Simulation summary

compound  space group  theory  result  experiment
Ru2FeBa3O9  P6_3mc  HSE06 hybrid DFT  calculated energy gap 0.00 eV  -
NiPtRu2  Cmmm  DFT-LDA  volume per atom 12.9 Å³ per atom  -
rock-salt cerium monosulfide  -  HSE06 hybrid DFT  calculated energy gap 0.00 eV  band gap 0 eV (cubic, metallic, no gap)
Mo5Cu4O17  P-1  HSE06 hybrid DFT  calculated smallest direct gap 1.70 eV; calculated electronic band gap Eg with SOC included 1.65 eV  -